tetragonal Ca2PdPt3Sn4 [P-4m2] / r2SCAN / mean Bader effective charge Q_B of Ca 1.47 e / mean Bader effective charge Q_B of Pd -0.70 e / mean Bader effective charge Q_B of Pt -1.40 e / mean Bader effective charge Q_B of Sn 0.49 e
tetragonal Hf3NbZn2 [P4/mmm] / r2SCAN / mean Bader effective charge Q_B of Hf 0.92 e / mean Bader effective charge Q_B of Nb -0.62 e / mean Bader effective charge Q_B of Zn -1.07 e
La3IrS2 [I4/mmm] / r2SCAN+rVV10 / mean Bader effective charge Q_B of La 1.58 e / mean Bader effective charge Q_B of Ir -1.83 e / mean Bader effective charge Q_B of S -1.46 e
cubic Fe15Ir [Pm-3m] / r2SCAN / mean Bader effective charge Q_B of Fe 0.08 e / mean Bader effective charge Q_B of Ir -1.24 e